BiSc₃S₆ in P2₁/m was studied in r2SCAN shifted to the HSE06 gap, where its refractive index at long wavelengths equals 2.93, its electronic permittivity equals 8.60, its refractive index at 589 nm equals 3.25, its birefringence at long wavelengths equals 0.063, its birefringence at 589 nm equals 0.098 and its onset of direct absorption at 1 per μm equals 2.84 eV.